Ho(OH)₃ (P6₃/m, hexagonal) / DFT (r2SCAN) / mean electron mass 0.59 electron masses